Calculated properties

| Crystal | Symmetry | Theory | Result |
|---|---|---|---|
| CrTiVO6 | P42nm | r2SCAN+U shifted to the HSE06 gap | RI at 589 nm (polarization ⊥ c) 3.49; refractive index along the c axis at 589 nm 3.45 |
| PdSeO4 | C2/c | r2SCAN shifted to the HSE06 gap | refractive index n_b at 589 nm 1.90; RI at 589 nm (vibration direction 34° from a) 1.99; refractive index at 589 nm at 27° to the c axis 2.10 |
| NdTeCl | P4/nmm | r2SCAN+rVV10 shifted to the HSE06 gap | RI at 589 nm (polarization ⊥ c) 3.22; refractive index along the c axis at 589 nm 2.92 |
| Pb2OsF8 | P-1 | r2SCAN+rVV10 shifted to the HSE06 gap | n(589 nm) at 54° from the b axis 1.82; RI at 589 nm (vibration direction 14° from a) 1.84; refractive index at 589 nm at 34° to the c axis 1.86 |